Simulation summary

With LDA, we obtain for Cu₂SnSb (space group R3̄m, rhombohedral) a volume of the conventional unit cell (hexagonal axes, Z = 3) of 222.5 Å³ and a volume per atom of 18.54 Å³.
With PBEsol, we obtain for beta1-Cu₃Al a volume of the conventional unit cell (Z = 4) of 191.9 Å³.
Calculations on SrY₄Te₆ (space group Cmcm, orthorhombic) with r²SCAN+rVV10 yield a cell volume V of 1405 Å³ and a number of atoms in the cell of 44.
With vdW-DF2, we obtain for orthorhombic Ba2SiO4 (space group Pnma) a unit cell volume (28 atoms) of 479.6 Å³ and a volume per atom of 17.13 Å³.
With r²SCAN+rVV10, we obtain for TaO₂Cl₂ (space group Cmmm, orthorhombic) a volume of the unit cell of 378.8 Å³ and a number of formula units Z of 4.
With SevenNet-l3i5 (machine-learned potential), we obtain for half-Heusler TiPtGe a unit cell volume (Z = 4) of 214.8 Å³ and a volume per atom of 17.90 Å³.
With PET-OMAD-S (machine-learned potential), we obtain for CuAu-ordered Ga₂PAs a unit cell volume (4 atoms) of 85.48 Å³.
Calculations on HfIr₆InB (space group F4̄3m, cubic) with r2SCAN yield a unit cell volume (Z = 4) of 523.1 Å³ and a volume per atom of 14.53 Å³.